First-principles data

Formula & Symmetry & Theory & Remark & Result \\
\hline
Bi$_4$Mg$_5$Sr & P-3m1 & r²SCAN and r²SCAN+rVV10 & - & electronic dielectric constant 12.2; ε$_{ionic}$ 10.2; refractive index n 3.50; linear birefringence 0.097; R (below E$_g$) 0.308; high-frequency polarizability α$_∞$ 55.8 Å³ per formula unit \\
Y3SiO & Pnma & r2SCAN meta-GGA & - & elastic tensor component C$_{11}$ 143 GPa; elastic tensor component C$_{12}$ 64.3 GPa; elastic tensor component C$_{13}$ 45.9 GPa; elastic tensor component C$_{22}$ 169 GPa; elastic tensor component C$_{23}$ 56.5 GPa; elastic tensor component C$_{33}$ 155 GPa \\
CsRb2Au3Sb2 & R-3m & MS0 & doubtful & m$_e$* 0.37 m_0 \\
In$_2$PtRh & P4/mmm & r2SCAN meta-GGA & - & mean Bader atomic volume of platinum 20.6 Å3; mean Bader atomic volume of rhodium 18.1 Å3; mean Bader atomic volume of indium 14.8 Å3 \\
Ir$_2$MgSi$_2$ & I4/mmm & r2SCAN meta-GGA & - & average interband ε₂ between 800 and 2500 nm 18 \\
LaO$_3$Sr$_2$ & Immm & phonons alone in r²SCAN, at 300 K & - & electron mean free path λ at 300 K (r2SCAN, with any SOC correction) 6.1 nm; resistivity due to electron-phonon scattering at 300 K 31.64 uOhm cm \\
Sr3Ca7Pt4 & C2/m & r2SCAN meta-GGA & - & D(E$_F$) 0.59 per eV per atom \\
CsO$_6$OsPt & Imma & r2SCAN meta-GGA & - & total spin magnetization with SOC 0.65 μB per formula unit \\